r2SCAN run on monoclinic Ag2Ba6O (P2_1/c) finished: bulk modulus B = 17 GPa
r²SCAN+rVV10 run on orthorhombic AlBi3S6 (Cmc2_1) finished: E_form = -0.6 eV atom⁻¹
r2SCAN run on Nb3CoC (Cmcm) finished: nearest-neighbour Nb–C distance = 2.18 Å, nearest-neighbour Nb–Co distance = 2.54 Å
HSE06 run on tetragonal Ni8La16O33 (I-4) finished: computed band gap in one spin channel = 4.31 eV
r2SCAN run on hexagonal AlYCO (P6_3mc) (remark: without LO-TO splitting) finished: highest optical phonon frequency at Γ = 797 cm-1
HISS+SOC run on monoclinic TeAsI (P2_1/m), free-standing 2D crystal, 3 layers finished: computed band gap Eg = 1.4 eV
r²SCAN+rVV10 with HSE06 band edges run on Im-3m Nb(110) on P21/m HfS3(001) (remark: this method failed a lab check: a barrier's change between two metals on one substrate) finished: φBn = 0.02 eV, φBp = 1.92 eV
r²SCAN+rVV10 run on triclinic C11H19Cl2FeN2PS (P-1) finished: E_hull = 127 meV atom⁻¹, cohesive energy = 4.38 eV atom⁻¹, D_calc = 1.59 g cm⁻³
r2SCAN run on hexagonal CuCaAs (P6_3/mmc) finished: modulus of rigidity = 49.6 GPa, Young modulus = 121 GPa, Poisson's ratio ν = 0.22, D_calc = 4.98 g cm⁻³, bulk modulus = 66.7 GPa, universal anisotropic index = 0.53
HSE06 run on K2Li2NpS4 (C2/m) finished: computed band gap Eg = 2.6 eV
r2SCAN run on monoclinic RbHPO3F (P2_1/c) finished: CBM effective mass = 0.53 m0
r²SCAN+rVV10 run on monoclinic Al2O3(100)/monolayer WSe2 stack (remark: this method missed its lab check) finished: out-of-plane static dielectric constant of the film material (bulk value) = 8.03, electronic contribution to the film material's bulk dielectric constant along the normal = 3.01